Simulation summary

## PdSnBi (space group F-43m)
r2SCAN meta-GGA results
cell volume V (12 atoms): 296.5 Å³
volume per atom: 24.71 Å³

## CuInTc2O6 (space group R3)
r2SCAN+U results
cell volume V (hexagonal axes): 336.6 Å³
number of atoms in the cell: 30

## ordered In1.5Al0.5O3 (space group Cm)
SevenNet-0 (machine-learned potential) results
remark: doubtful: it relaxed to a cell whose proportions differ from the given one's by over 8%
cell volume (20 atoms): 258.6 Å³

## chalcopyrite zinc silicon diarsenide
r2SCAN+rVV10 results
unit cell volume: 339.8 Å³
number of atoms in the cell: 16

## La2B3N3 (space group Imm2)
r2SCAN meta-GGA results
cell volume (16 atoms): 209.4 Å³

## ordered ZnSe0.5Te0.5 (space group R3m)
r2SCAN meta-GGA results
cell volume (hexagonal axes, 12 atoms): 307.4 Å³

## Zr3PtB3 (space group P2/m)
r2SCAN meta-GGA results
conventional cell volume (56 atoms): 762.2 Å³

## K3SbH2 (space group P4mm)
r2SCAN+rVV10 results
conventional cell volume: 158.1 Å³
number of formula units Z: 1

## YAuSi (space group P-6m2)
OFR2 results
volume of the unit cell (Z = 1): 60.78 Å³
volume per atom: 20.26 Å³

## Sn5Se6 (space group R-3m)
r2SCAN+rVV10 results
volume of the unit cell (hexagonal axes, 33 atoms): 876.1 Å³

## Mo4CrW3Mn4Al4 (space group P-43m)
DFT (PBEsol) results
remark: not the ground state
unit cell volume (Z = 1): 220.7 Å³

## Ag2ZnSiSe3S (space group Pmn2_1)
r2SCAN meta-GGA results
volume of the unit cell: 372.8 Å³
number of atoms in the cell: 16

## chalcopyrite copper aluminum selenide (space group I-42d)
r2SCAN+rVV10 results
volume of the conventional unit cell (16 atoms): 341.8 Å³

## Mn2AlB2 MAB phase (space group Cmmm)
SevenNet-l3i5 (machine-learned potential) results
volume of the conventional unit cell (Z = 2): 90.95 Å³
volume per atom: 9.095 Å³

## WMoIn2As2 (space group C2/m)
DFT (PBEsol) results
unit-cell volume: 210.6 Å³
number of formula units Z: 2
volume per atom: 17.55 Å³

## Ag7In3 (space group C2/m)
r2SCAN meta-GGA results
volume of the conventional unit cell (Z = 2): 373.2 Å³

## InAl2P3 (space group R3)
DFT (PBE) results
unit cell volume (hexagonal axes, Z = 6): 811.5 Å³
volume per atom: 22.54 Å³

## Ir5RhSn8 (space group P1)
r2SCAN meta-GGA results
cell volume: 281.1 Å³
number of atoms in the cell: 14
volume per atom: 20.08 Å³

## Pt5Zn3 (space group Cmmm)
r2SCAN meta-GGA results
volume of the unit cell: 232.2 Å³
number of formula units Z: 2
volume per atom: 14.51 Å³

## LaPt (space group Fm-3m)
DFT (PBEsol) results
conventional cell volume (8 atoms): 207.8 Å³

## K3H3Br2ClI3 (space group P1)
DFT-LDA results
unit cell volume: 399.3 Å³
number of atoms in the cell: 12

## SnPtS4 (space group P2/m)
PBE+D3(BJ) results
unit cell volume: 120.4 Å³
number of atoms in the cell: 6
volume per atom: 20.07 Å³

## NbMoWReSe8 (space group Pmm2)
vdW-DF results
volume of the conventional unit cell: 281.4 Å³
number of atoms in the cell: 12

## FrDy2AlO5 (space group P2)
r2SCAN meta-GGA results
cell volume V (Z = 8): 1140 Å³

## Cd6Te5Se (space group Cm)
HISS results
volume of the unit cell (Z = 2): 808.0 Å³

## YScCTe (space group P-6m2)
HISS results
unit cell volume: 161.1 Å³
number of formula units Z: 2

## Nb2WMo (space group C2/m)
r2SCAN+SOC results
conventional cell volume: 133.7 Å³
number of formula units Z: 2

## iron orthotantalate (space group F222)
r2SCAN+rVV10 results
conventional cell volume (Z = 4): 292.8 Å³

## Al4GeO8 (space group C2/m)
SevenNet-l3i5 (machine-learned potential) results
unit-cell volume (26 atoms): 265.4 Å³

## Ti2MnFeIr2Al2 (space group P-4m2)
MS0 results
volume of the unit cell (Z = 1): 106.4 Å³

## perovskite CdVO3
r2SCAN+U results
unit cell volume (20 atoms): 213.4 Å³

## NaLiTe (space group Pnma)
r2SCAN meta-GGA results
unit cell volume (Z = 4): 294.1 Å³